First-principles data

crystal  space group  functional  unit cell volume [Å³]  number of atoms in the cell
trigonal Ba₃TiSn₂O₉  P3̄m1  LDA+U  201.0  15
orthorhombic PdNiSi₂  Pmn2₁  DFT (PBEsol)  106.0  8